First-principles data

r2SCAN+U gives tetragonal KMoF6 [P42/mcm] (remark: the magnetic order is undecided) a magnetic moment per atom of 0.1 Bohr magnetons per atom. PBE predicts that tetragonal ordered Cs0.5Li0.5Cl [P4/nmm] has a magnetic moment per atom of 0.0 Bohr magnetons per atom. PBE predicts that cubic V2O5 [I213] has a magnetic moment per atom of 0.0 Bohr magnetons per atom. r2SCAN predicts that V3OsSi4 [R3] has a magnetic moment per atom of 0.0 Bohr magnetons per atom. HSEsol predicts that trigonal ordered Cs0.75Rb0.25Au [P-3m1] has a magnetic moment per atom of 0.0 Bohr magnetons per atom. r2SCAN+rVV10 predicts that ZrOSe [P4/nmm] has a magnetic moment per atom of 0.0 Bohr magnetons per atom. r2SCAN+rVV10 gives tetragonal Cs2SnP2O7 [P4bm] a magnetic moment per atom of 0.0 Bohr magnetons per atom. r2SCAN gives tetragonal TiNb4Si3 [I4/mcm] a magnetic moment per atom of 0.0 Bohr magnetons per atom. r2SCAN+rVV10 predicts that LuWN3 [P212121] has a magnetic moment per atom of 0.0 Bohr magnetons per atom. r2SCAN predicts that orthorhombic Cs2CdP2O7 [Pnma] has a magnetic moment per atom of 0.0 Bohr magnetons per atom. r2SCAN predicts that TlCrS2 [R-3m] (remark: the magnetic order is undecided) has a magnetic moment per atom of 0.8 Bohr magnetons per atom. Measurements on TlCrS2 (phase not stated) find a saturation moment per atom of 0.497 μB (powder, 3 K). r2SCAN gives L12 MgAg3 a magnetic moment per atom of 0.0 Bohr magnetons per atom. r2SCAN gives cubic ordered Sr0.5Ca0.5VO3 [Fm-3m] a magnetic moment per atom of 0.0 Bohr magnetons per atom. PBE predicts that Ruddlesden-Popper Sr3Cr2O7 [I4/mmm] has a magnetic moment per atom of 0.0 Bohr magnetons per atom. r2SCAN gives scheelite-type BaMoO4 [I41/a] a magnetic moment per atom of 0.0 Bohr magnetons per atom. r2SCAN+rVV10 gives monoclinic Pd5IrTe4 [C2] a magnetic moment per atom of 0.0 Bohr magnetons per atom. r2SCAN+rVV10 predicts that orthorhombic TbBiTe3 [Fddd] (remark: 4f moments left out) has a magnetic moment per atom of 0.0 Bohr magnetons per atom. r2SCAN gives Li3Mn2Cu2P3 [I4mm] a magnetic moment per atom of 0.0 Bohr magnetons per atom. vdW-DF3-opt2 gives vacancy-ordered double perovskite Rb2SnBr6 a magnetic moment per atom of 0.0 Bohr magnetons per atom. r2SCAN predicts that monoclinic Li2ZnO2 [Cc] has a magnetic moment per atom of 0.0 Bohr magnetons per atom. PBEsol predicts that triclinic Na2B2F7(BF4) [P1] has a magnetic moment per atom of 0.0 Bohr magnetons per atom. r2SCAN predicts that hexagonal BaSmO(BO3) [P-6m2] (remark: 4f moments left out) has a magnetic moment per atom of 0.0 Bohr magnetons per atom. PBE predicts that rhombohedral Na2Nb3B10 [R-3m] has a magnetic moment per atom of 0.0 Bohr magnetons per atom. r2SCAN+rVV10 gives triclinic Pb2GaBr6Cl [P1] a magnetic moment per atom of 0.0 Bohr magnetons per atom. r2SCAN gives orthorhombic Ga3Ge4P3 [Imm2] a magnetic moment per atom of 0.0 Bohr magnetons per atom. r2SCAN predicts that Li3CuZn5 [P-3m1] has a magnetic moment per atom of 0.0 Bohr magnetons per atom. r2SCAN gives tetragonal Pd4Cu3In [I4/mmm] a magnetic moment per atom of 0.0 Bohr magnetons per atom. PBE predicts that the (100) surface of orthorhombic VNbO4 [Imm2] (8.0-Å-thick slab) has a magnetic moment per atom of 0.3 Bohr magnetons per atom. r2SCAN+U predicts that monoclinic MnVO4 [P21/c] has a magnetic moment per atom of 0.7 Bohr magnetons per atom. rev-vdW-DF2 predicts that monoclinic InTeI [P21/c] has a magnetic moment per atom of 0.0 Bohr magnetons per atom. r2SCAN gives orthorhombic YNi2IrPt2 [Cmmm] a magnetic moment per atom of 0.0 Bohr magnetons per atom. r2SCAN gives monoclinic MnCr4VS8 [Pm] (remark: the magnetic order is undecided) a magnetic moment per atom of 0.0 Bohr magnetons per atom.